According to HSE06 hybrid DFT, the indium–fluorine complex (In_Ga–F_i) in GaN (remark: In_Ga–F_i can rearrange into a lower defect; F_i can rearrange into a lower defect) has a binding energy (positive if they attract) (In_Ga(0) + F_i(-1) → In_Ga–F_i(-1)) of 0.24 eV.